| crystal | symmetry | functional | result |
|---|---|---|---|
| double perovskite Ba2NiOsO6 | - | DFT (r2SCAN) | energy above hull 0.0 meV/atom; cohesive energy 5.45 eV/atom; states at Fermi level 0.62 per eV per atom; unenhanced Sommerfeld coefficient 14.6 mJ/(mol K²); density 7.93 g/cm³; formation energy with spin-orbit coupling -2.068 eV/atom |
| intermetallic Pd14PtAl | Amm2 | DFT (r2SCAN) | energy above hull 24 meV/atom; cohesive energy 4.32 eV/atom; states at Fermi level 1.28 per eV per atom; unenhanced Sommerfeld coefficient 48.5 mJ/(mol K²); density 11.95 g/cm³; formation energy with spin-orbit coupling -0.157 eV/atom |
| intermetallic Pt3Au2 | R-3m | DFT (r2SCAN) | energy above hull 34 meV/atom; cohesive energy 4.74 eV/atom; states at Fermi level 1.03 per eV per atom; unenhanced Sommerfeld coefficient 12.15 mJ/(mol K²); density 20.2 g/cm³; formation energy with spin-orbit coupling 0.019 eV/atom |
| intermetallic ZrCo2Zn | P4/mmm | DFT (r2SCAN) | energy above hull 126 meV/atom; cohesive energy 4.29 eV/atom; states at Fermi level 0.08 per eV per atom; unenhanced Sommerfeld coefficient 0.76 mJ/(mol K²); density 8.26 g/cm³ |
| intermetallic Cu2Ag4Au5 | Pbam | DFT (r2SCAN) | energy above hull 22 meV/atom; cohesive energy 3.36 eV/atom; states at Fermi level 0.25 per eV per atom; unenhanced Sommerfeld coefficient 6.5 mJ/(mol K²); density 14.12 g/cm³; formation energy with spin-orbit coupling -0.050 eV/atom |
| hafnium chromium carbide (HfCrC) | P-62m | DFT (r2SCAN) | energy above hull 506 meV/atom; cohesive energy 6.04 eV/atom; states at Fermi level 0.27 per eV per atom; unenhanced Sommerfeld coefficient 1.92 mJ/(mol K²); density 11.46 g/cm³; formation energy with spin-orbit coupling -0.220 eV/atom |
| barium yttrium sulfide (Ba2Y3S6) | C2/m | r2SCAN+rVV10 | energy above hull 39 meV/atom; cohesive energy 5.69 eV/atom; states at Fermi level 0.25 per eV per atom; unenhanced Sommerfeld coefficient 6.5 mJ/(mol K²); density 4.04 g/cm³ |
| intermetallic MgAu3In | P2_1/m | DFT (r2SCAN) | energy above hull 63 meV/atom; cohesive energy 3.21 eV/atom; states at Fermi level 0.30 per eV per atom; unenhanced Sommerfeld coefficient 3.60 mJ/(mol K²); density 11.95 g/cm³; formation energy with spin-orbit coupling -0.343 eV/atom |
| magnesium ruthenium boride (MgRuB4) | Pbam | DFT (r2SCAN) | energy above hull 38 meV/atom; cohesive energy 5.71 eV/atom; states at Fermi level 0.29 per eV per atom; unenhanced Sommerfeld coefficient 4.02 mJ/(mol K²); density 4.99 g/cm³ |
| strontium aluminum germanide (Sr4AlGe3) | Pmm2 | DFT (r2SCAN) | energy above hull 25 meV/atom; cohesive energy 3.43 eV/atom; states at Fermi level 0.26 per eV per atom; unenhanced Sommerfeld coefficient 4.88 mJ/(mol K²); density 4.14 g/cm³ |
| intermetallic Y4Cu2ZnGa | R-3m | DFT (r2SCAN) | energy above hull 40 meV/atom; cohesive energy 3.94 eV/atom; states at Fermi level 0.58 per eV per atom; unenhanced Sommerfeld coefficient 10.96 mJ/(mol K²); density 5.86 g/cm³ |
| scandium gallium telluride (Sc2Ga2Te) | R-3m | DFT (r2SCAN) | energy above hull 3 meV/atom; cohesive energy 4.14 eV/atom; states at Fermi level 0.16 per eV per atom; unenhanced Sommerfeld coefficient 1.90 mJ/(mol K²); density 5.55 g/cm³; formation energy with spin-orbit coupling -0.932 eV/atom |
| intermetallic Pd3PtCu | P2_1/m | DFT (r2SCAN) | energy above hull 53 meV/atom; cohesive energy 4.40 eV/atom; states at Fermi level 1.06 per eV per atom; unenhanced Sommerfeld coefficient 12.50 mJ/(mol K²); density 13.27 g/cm³; formation energy with spin-orbit coupling -0.031 eV/atom |
| intermetallic LaY2Mg | Immm | DFT (r2SCAN) | energy above hull 47 meV/atom; cohesive energy 3.49 eV/atom; states at Fermi level 1.29 per eV per atom; unenhanced Sommerfeld coefficient 12.20 mJ/(mol K²); density 4.40 g/cm³ |
| intermetallic NiPd5Cu4 | P4/mmm | DFT (r2SCAN) | energy above hull 10 meV/atom; cohesive energy 4.16 eV/atom; states at Fermi level 0.46 per eV per atom; unenhanced Sommerfeld coefficient 10.9 mJ/(mol K²); density 10.65 g/cm³ |
| intermetallic YPt2ZnAl | I-4m2 | DFT (r2SCAN) | energy above hull 39 meV/atom; cohesive energy 5.15 eV/atom; states at Fermi level 0.43 per eV per atom; unenhanced Sommerfeld coefficient 5.10 mJ/(mol K²); density 10.42 g/cm³; formation energy with spin-orbit coupling -1.023 eV/atom |
| intermetallic Nb6ZnSn | Cmmm | DFT (r2SCAN) | energy above hull 54 meV/atom; cohesive energy 5.52 eV/atom; states at Fermi level 0.63 per eV per atom; unenhanced Sommerfeld coefficient 11.92 mJ/(mol K²); density 8.63 g/cm³; formation energy with spin-orbit coupling -0.107 eV/atom |
| intermetallic La7RhPt4 | Cm | DFT (r2SCAN) | energy above hull 15 meV/atom; cohesive energy 5.65 eV/atom; states at Fermi level 0.71 per eV per atom; unenhanced Sommerfeld coefficient 20.0 mJ/(mol K²); density 8.76 g/cm³; formation energy with spin-orbit coupling -0.984 eV/atom |
| intermetallic NiRh2In3 | P-3m1 | DFT (r2SCAN) | energy above hull 62 meV/atom; cohesive energy 4.15 eV/atom; states at Fermi level 0.50 per eV per atom; unenhanced Sommerfeld coefficient 7.08 mJ/(mol K²); density 10.47 g/cm³ |
| Sc6BiAs2Te3 | C2/m | DFT (r2SCAN) | energy above hull 47 meV/atom; cohesive energy 4.61 eV/atom; states at Fermi level 0.39 per eV per atom; unenhanced Sommerfeld coefficient 11.0 mJ/(mol K²); density 5.80 g/cm³; formation energy with spin-orbit coupling -1.347 eV/atom |
| niobium gallium carbide (Nb4GaC2) | R-3m | DFT (r2SCAN) | energy above hull 71 meV/atom; cohesive energy 6.81 eV/atom; states at Fermi level 0.44 per eV per atom; unenhanced Sommerfeld coefficient 7.21 mJ/(mol K²); density 7.69 g/cm³ |
| SrCuAsF | P4/nmm | DFT (r2SCAN) | energy above hull 18 meV/atom; cohesive energy 4.31 eV/atom; states at Fermi level 0.35 per eV per atom; unenhanced Sommerfeld coefficient 3.32 mJ/(mol K²); density 5.62 g/cm³ |
| barium silver zinc antimonide (Ba3Ag2Zn2Sb4) | P-3m1 | r2SCAN+rVV10 | energy above hull 38 meV/atom; cohesive energy 3.28 eV/atom; states at Fermi level 0.05 per eV per atom; unenhanced Sommerfeld coefficient 1.2 mJ/(mol K²); density 6.21 g/cm³; formation energy with spin-orbit coupling -0.771 eV/atom |
| intermetallic VCo3Zn2 | Cmmm | DFT (r2SCAN) | energy above hull 34 meV/atom; cohesive energy 3.72 eV/atom; states at Fermi level 0.36 per eV per atom; unenhanced Sommerfeld coefficient 5.04 mJ/(mol K²); density 8.49 g/cm³ |